First-principles data

When KCs3F4 (No. 221) is calculated with PET-OMAD-S (machine-learned potential) (remark: doubtful: the cell and its end members may not have kept one structure), the ΔH_mix relative to CsF (Fm-3m) and KF (Fm-3m) is 31.41 meV atom⁻¹.